First-principles data

## melt-quenched amorphous hafnium-silicon-nitrogen-oxygen (18.2 at.% Hf, 18.2 at.% Si, 18.2 at.% N and 45.5 at.% O), Cu in an interstitial position
HSE results
remark: this method missed its lab check in oxides; a learned potential made the glass
site-to-site standard deviation of the vertical transition level (+2 → +1) relative to the valence band maximum: 0.61 eV
site-to-site standard deviation of the vertical transition level (0 → +1) relative to the valence band maximum: 0.65 eV
site-to-site standard deviation of the vertical transition level (0 → -1) relative to the valence band maximum: 0.41 eV
site-to-site standard deviation of the vertical transition level (-1 → 0) relative to the valence band maximum: 0.63 eV